DFT results

Within HSE06 hybrid DFT, TiRuZn4 (F-43m) is found to have a calculated band gap of 0.26 eV.
A random mixed crystal of (Ga0.75Al0.25)2Se3 (Cc) was studied in HSE06 hybrid DFT, where its calculated band gap including spin-orbit coupling equals 2.26 eV and its calculated bowing parameter b of the energy gap equals 0.32 eV.
Within r2SCAN meta-GGA, SrMg9Ag3 (C2/m) is found to have a spectral width of the indefinite-permittivity range of 0.00 eV and a mean imaginary dielectric constant ε₂ due to interband transitions at wavelengths of 800 to 2500 nm of 46.
Within DFT (PBEsol), O substituting for N (next to 3 Ta and 2 Y) in YTa2N4 (Cmcm) (1 in 24) is found to have a substitution energy of -2.30 eV.
Rb3NaPa3Se8 (R-3m) was studied in r²SCAN+rVV10, where its energy above the convex hull equals 48 meV atom⁻¹, its cohesive energy per atom equals 4.64 eV per atom, its density ρ equals 5.38 g/cm³ and its formation energy per atom including spin-orbit coupling equals -1.584 eV per atom.
Within r2SCAN meta-GGA, Ir6Zn5Sn (Immm) is found to have a real part of the dielectric function at 633 nm of 1.8 and an imaginary part of the dielectric function at 633 nm of 12.
BaMg2Se3 (Immm) (at 600 K) was studied in r²SCAN+rVV10, where its median mean free path (MFP) of heat-conducting phonons equals 3.7 nm, its median group velocity of heat-carrying phonons equals 2.1 km/s and its median lifetime of heat-carrying phonons equals 2.1 ps.
Within r²SCAN with spin–orbit coupling, holes in BaYGe4N7 (P63mc) is found to have a thermopower S with 1e+18 carriers/cm³ at 600 K of 770 μV/K, a thermopower S with 1e+19 carriers/cm³ at 600 K of 571 μV/K, a thermopower S with 1e+20 carriers/cm³ at 600 K of 373 μV/K and a thermopower S with 1e+21 carriers/cm³ at 600 K of 174 μV/K.
Within r²SCAN+rVV10 with HSE06 band edges, C on P's site in SrIn2P2 (P63/mmc) (in the growth that favours it most) is found to have an energy of defect formation with the Fermi level at the gap centre of 1.82 eV.
Free carriers (electrons) in ScGaO3 (C2/c) was studied in r²SCAN with spin–orbit coupling, where its highest power factor normalised by the relaxation time at 300 K with a Seebeck coefficient of magnitude no less than 100 microvolts per K equals 3.0 ×10¹⁰ W/(m K² s) and its highest power factor normalised by the relaxation time at 600 K with a Seebeck coefficient of magnitude no less than 100 microvolts per K equals 9.8 ×10¹⁰ W/(m K² s).
V4CoAg (P4/mmm) was studied in HSE06 hybrid DFT, where its volume per atom equals 13.2 A^3/atom.
PdAuBi6 (R-3) was studied in r²SCAN+rVV10, where its intraband plasma frequency equals 5.32 eV, its square root of the mean-square Fermi velocity equals 8.11 ×10⁵ m/s, its ρ0λ product equals 15.1 ×10⁻¹⁶ Ω m², its lowest Drude plasma frequency equals 5.21 eV, its highest plasma frequency ωp in any direction equals 5.53 eV and its ρ × λ (best axis) equals 14.6 ×10⁻¹⁶ Ω m².